Simulation summary

| Formula | Symmetry | Method | Remark | Result |
|---|---|---|---|---|
| SnHf$_{3}$N | Cmcm | LDA | - | conventional cell volume (20 atoms) 336.6 Å³ |
| La3ZrN4 | I41/acd | r²SCAN | - | conventional cell volume (128 atoms) 2117 Å³ |
| LaCo3PtBe4 | I4mm | r²SCAN | - | conventional cell volume (Z = 2) 224.1 Å³ |
| TiAg2Al5 | P4/nmm | r²SCAN | - | conventional cell volume 254.7 Å³; number of formula units Z 2; volume per atom 15.92 Å³ |
| ordered Ba$_{0.5}$Ca$_{0.5}$Cd$_{2}$Sb$_{2}$ | P2/m | r²SCAN | - | conventional cell volume (10 atoms) 309.2 Å³; volume per atom 30.92 Å³ |
| SnCdO$_{2}$ | P4mm | vdW-DF-cx | doubtful: it relaxed to a cell whose proportions differ from the given one's by over 8% | conventional cell volume (Z = 1) 67.32 Å³; volume per atom 16.83 Å³ |
| AuNa$_{3}$O | Pm$\bar{3}$m | r²SCAN | - | conventional cell volume 93.50 Å³; number of atoms in the cell 5 |
| wurtzite CdTe | P63mc | r2SCAN+D3(BJ) | - | conventional cell volume (Z = 2) 137.4 Å³ |